First-principles data

Mg2CdSeS2 (space group Cmc2_1); r2SCAN+rVV10; total magnetic moment per formula unit: 0.00 μB
CsKNiP2 (cesium potassium nickel phosphide) (space group Cmcm); r²SCAN; total spin moment: 0.00 μB/formula unit
NaCuZnTe2 (sodium copper zinc telluride) (space group I-4m2); r²SCAN; net magnetic moment: 0.00 μB/formula unit
scheelite-type NaIO4 (space group I41/a); r2SCAN+rVV10; total spin moment per formula unit: 0.00 μB
CoNi2WO6 (cobalt nickel tungsten oxide) (space group R3); PBEsol+U; total spin moment: 3.0 μB per formula unit
LaHBr (space group R-3m); vdW-DF3-opt2; magnetic moment per formula unit: 0.00 μB
Ta5W4 (space group I4/mmm); r²SCAN; total spin moment: 0.00 μB/formula unit
Y3Sb3V2O14 (space group C2); r²SCAN; magnetic moment per formula unit: 0.04 μB
Pb2CdO2Cl2 (space group C2/m); r2SCAN+rVV10; total magnetic moment per formula unit: 0.00 μB
Hf3Fe2Si3 (space group Cmcm); DFT-LDA; net moment: 0.00 μB/formula unit
Si(SeO3)2 (space group P21); r²SCAN; net magnetic moment: 0.00 μB/formula unit
K2MgS2 (potassium magnesium sulfide) (space group Ibam); HSE; magnetic moment: 0.00 μB/formula unit